formula	symmetry	system	measured	functional	remark	result
P4/mbm Hf3Si2(100) on a R3m KNO3(11-20) substrate	-	-	-	r2SCAN+rVV10	this method failed a lab check: work of separation	W_sep 3.73 J m⁻²
Li2Pb3PaS6	C2/m	-	-	r²SCAN	-	S 3p PDOS per atom integrated over occupied states 4.7; centroid of the occupied S 3p PDOS (E_VBM = 0) -3.58 eV
Hf2TiIn	P4/mmm	-	-	r²SCAN	-	imaginary part of the interband dielectric function at 3 eV 20; imaginary part of the interband dielectric function at 5 eV 8.2
Nb6P2N	C2/m	-	-	r²SCAN	-	plasma energy 4.06 eV; RMS Fermi velocity 4.55 ×10⁵ m/s; ρλ 14.4 ×10⁻¹⁶ Ω m²; lowest plasma frequency ω_p 3.81 eV; largest principal plasma frequency 4.34 eV; resistivity–mean free path product along the best axis 12.7 ×10⁻¹⁶ Ω m²
tantalum ditelluride (TaTe2)	Fmm2	-	-	r2SCAN+rVV10	-	total magnetic moment per atom 0.00 μ_B/atom
CdSiBr6	R-3	-	-	PET-MAD-S 1.6+D3(BJ) (machine-learned potential)	-	V/N 26.3 Å³ per atom
Ti4Rh2Pd3	C2/m	-	-	r²SCAN	-	Fermi-level DOS projected onto Ti 3d orbitals (per eV per Ti atom) 1.16; Fermi-level DOS projected onto Rh 4d orbitals (per eV per Rh atom) 0.37; Fermi-level DOS projected onto Pd 4d orbitals (per eV per Pd atom) 0.21
Ti2Mo7CuGe5C6	P31m	-	-	r²SCAN	-	modulus of rigidity 85 GPa; Young's modulus (Y) 222 GPa
HgZnSe2	Pna21	Cr on Zn's site, in the growth that favours it most	-	r2SCAN+rVV10 with HSE06 band edges	-	defect formation energy with E_F halfway between the VBM and CBM 0.98 eV
Ba2Pd4InGe3	P-4m2	-	-	r²SCAN	-	free-carrier plasma energy without interband screening 4.10 eV; lowest principal unscreened plasma frequency 3.14 eV; lowest bulk plasmon energy 11.86 eV; localized surface plasmon resonance quality factor −ε_1/ε_2 at 633 nm 0.73; solar absorptance α_s (opaque) 36 %; luminous transmittance of a 10 nm thick film 41 %
Ti2PtAl	Immm	-	-	r²SCAN	-	free-carrier plasma energy without interband screening 4.76 eV; lowest principal unscreened plasma frequency 3.65 eV; lowest bulk plasmon energy 16.47 eV; solar absorptance α_s (opaque) 41 %; luminous transmittance of a 10 nm thick film 23 %; spectral width of the hyperbolic regime 0.00 eV
Mg2Zr3TaN6	C2/m	-	-	r²SCAN	-	⟨V_Bader⟩(Mg) 4.6 Å3; ⟨V_Bader⟩(Zr) 11.0 Å3; ⟨V_Bader⟩(Ta) 10.8 Å3; ⟨V_Bader⟩(N) 13.5 Å3
Ni7Ir2Cu2	P-1	-	-	r²SCAN	-	d_NN(Ni–Ni) 2.45 Å; shortest Ni–Cu bond length 2.47 Å; shortest Ni–Ir bond length 2.51 Å
Ca2NiRhSb2	Ibam	-	-	r²SCAN	-	Fermi-level density of states g(E_F) in the presence of SOC 0.57 per eV per atom
Sc4PdPtCu2	R-3m	-	-	r²SCAN	-	R(450 nm) 23 %; R(550 nm) 37 %; R(633 nm) 53 %; R(650 nm) 56 %
In6WO12	R-3	Cr_In, at the chemical potential limit most favorable to the defect	-	r2SCAN with HSE06 band edges	-	defect formation energy at the valence band maximum (q = +3) -4.73 eV; defect formation energy at the valence band maximum (q = +2) -3.24 eV; defect formation energy at the valence band maximum (q = +1) -1.41 eV
ZrTi2V	P4/mmm	-	-	r²SCAN	-	elastic stiffness constant C11 165 GPa; elastic stiffness constant C12 82.2 GPa; elastic stiffness constant C13 79.6 GPa; elastic stiffness constant C33 147 GPa; elastic stiffness constant C44 61.1 GPa; elastic stiffness constant C66 48.0 GPa
Ho3Pd2Ga9	Immm	-	-	r²SCAN	-	V_zz(Pd) 1.51 ×10²¹ V/m²; EFG asymmetry parameter η at the Pd site 0.56; magnitude of the Pd quadrupole coupling constant 24.2 MHz; highest zero-field quadrupole resonance frequency of the Pd nuclei 6.87 MHz
MgNi4Ag	F-43m	-	-	r²SCAN	-	total magnetic moment per atom 0.28 μ_B/atom
Zr4O5N2	I4cm	-	-	r²SCAN	signs depend on the cell's orientation	Pockels coefficient r13 -0.57 pm/V; Pockels coefficient r33 -0.40 pm/V; Pockels coefficient r51 -0.21 pm/V
Rb2CePaTe4	P2/m	-	-	r2SCAN+rVV10	-	Fermi-level DOS projected onto Ce 5d orbitals (per eV per Ce atom) 0.26; Fermi-level DOS projected onto Ce 4f orbitals (per eV per Ce atom) 0.55; Fermi-level DOS projected onto Pa 6d orbitals (per eV per Pa atom) 0.54; Fermi-level DOS projected onto Pa 5f orbitals (per eV per Pa atom) 0.69; Fermi-level DOS projected onto Te 5s orbitals (per eV per Te atom) 0.002; Fermi-level DOS projected onto Te 5p orbitals (per eV per Te atom) 0.028
SrPd2Si2	P4/nmm	-	-	HSE	-	N(E) within ~0.2 eV of E_F 0.351 states/eV per atom
rocksalt thulium bismuthide	-	-	-	r2SCAN+rVV10	-	D(E_F) 0.11 per eV per atom
apatite-type SVAP	-	Vac_O, Wyck. 6h, x/a = 0.53, y/b = 0.13, z/c = 0.25, allowed chemical potentials that minimize the defect's E_f	-	r2SCAN with HSE06 band edges	further charges may be stable	defect formation energy with E_F halfway between the VBM and CBM -0.87 eV
table salt (NaCl)	-	-	band gap = 8.97 eV	B3LYP	-	calculated band gap 6.67 eV
NiAl5	P-3m1	-	-	HSE	-	calculated band gap 0.00 eV
Ca2Pd5Au2In	P4/mbm	-	-	r²SCAN	-	real part ε_1 of the complex permittivity for 633 nm light -2.0; imaginary relative permittivity (2nk) at 633 nm 15
ZrTe2S6	C2/m	-	-	r2SCAN with spin–orbit coupling	-	valence-band spin splitting 0.00 meV; k-linear spin-splitting coefficient of the valence band 0.00 eV Å; spin-orbit-induced spin splitting in the conduction band 0.00 meV; spin-splitting strength α in the conduction band 0.00 eV Å
CsLuS2	R-3m	for T = 600 K	-	r2SCAN+rVV10	-	lattice thermal conductivity along the a axis within a single 100 nm grain 1.8 W/mK; κ_L along b in a single 100 nm grain 1.8 W/mK; intragranular κ_lat along the c axis (grain size 100 nm) 1.1 W/mK
Fd-3m NdPt2(110) on a Fm-3m CaF2(110) substrate	-	-	-	r2SCAN+rVV10	this method failed a lab check: work of separation	W_sep 0.97 J m⁻²
Nb(110)–HfO2(210) (polar orthorhombic hafnia type) interface	-	-	-	r2SCAN+rVV10 with HSE06 band edges	-	n-type SBH 1.81 eV
LaAuGa2	Cmcm	-	-	r²SCAN	-	⟨V_Bader⟩(La) 23.1 Å3; ⟨V_Bader⟩(Au) 25.9 Å3; ⟨V_Bader⟩(Ga) 19.6 Å3